{"formula": "TlBiO2", "sg": "C2/c", "xc": "r²SCAN+rVV10", "unit-cell volume (Z = 4) [Å³]": 326.7}
{"formula": "Nd2InN3", "sg": "Pnma", "xc": "r²SCAN", "cell volume V [Å³]": 373.4, "number of formula units Z": 4, "volume per atom [Å³]": 15.56}
{"formula": "RaSb2F12", "sg": "C2", "xc": "r²SCAN+rVV10", "unit-cell volume [Å³]": 473.1, "number of formula units Z": 2}
{"formula": "Al2AsSb", "sg": "P-4m2", "xc": "PET-MAD-S 1.6 (machine-learned potential)", "unit cell volume [Å³]": 83.19, "number of formula units Z": 1}
{"formula": "Ga3B2As4Sb", "sg": "R3m", "xc": "PBE", "conventional cell volume (hexagonal axes, Z = 3) [Å³]": 624.4}
{"formula": "Ge17Te2", "sg": "R-3m", "xc": "r²SCAN+rVV10", "cell volume V (hexagonal axes) [Å³]": 1361, "number of atoms in the cell": 57}
{"formula": "Sb4As2Te3", "sg": "P-3m1", "xc": "r²SCAN+rVV10", "unit-cell volume (Z = 1) [Å³]": 264.3}
{"formula": "Ba2CuAu", "sg": "P6_3/mmc", "xc": "HSE06", "unit cell volume (Z = 2) [Å³]": 313.6}
{"formula": "Sn3GeSi2N8", "sg": "Pm", "xc": "MACE-MPA-0 (machine-learned potential)", "unit cell volume [Å³]": 193.5, "number of formula units Z": 1, "volume per atom [Å³]": 13.82}
{"formula": "Ti2AlO", "sg": "P6_3/mmc", "xc": "PBEsol", "unit cell volume [Å³]": 101.1, "number of atoms in the cell": 8}
{"formula": "Ba2InSbSe5", "sg": "Cmc2_1", "xc": "r²SCANh", "cell volume (Z = 4) [Å³]": 1098}
{"formula": "Mo6SnGa", "sg": "P4/mmm", "xc": "r²SCAN+rVV10+SOC", "cell volume V (8 atoms) [Å³]": 126.6}
{"formula": "Sr2Ag3", "sg": "Cmcm", "xc": "r²SCAN", "unit cell volume [Å³]": 577.2, "number of atoms in the cell": 20}
{"formula": "Zr2SnS2Se4", "sg": "P3m1", "xc": "r²SCAN+D3(BJ)", "conventional cell volume [Å³]": 223.6, "number of atoms in the cell": 9}
{"formula": "Ti19Ge4N16", "sg": "R-3m", "xc": "PBEsol", "unit cell volume (hexagonal axes) [Å³]": 1226, "number of atoms in the cell": 117, "volume per atom [Å³]": 10.48}
{"formula": "PtPbBiO6", "sg": "P312", "xc": "r²SCAN+rVV10", "unit cell volume (Z = 1) [Å³]": 123.2}